DFT results

Ba3TaTi2O9 (P4/mmm, no. 123) by SevenNet-0 (machine-learned potential) → cell volume 204.0 Å³, number of formula units Z 1
Rb2LiYCl6 (Fm-3m, no. 225) by PBEsol → cell volume (40 atoms) 1073 Å³, volume per atom 26.82 Å³
CoTaTe2 (P21/c) by r2SCAN+rVV10 → cell volume (Z = 4) 365.1 Å³, volume per atom 22.82 Å³
SrCu3Ge4O12 (Im-3) by PBEsol → cell volume (Z = 2) 385.6 Å³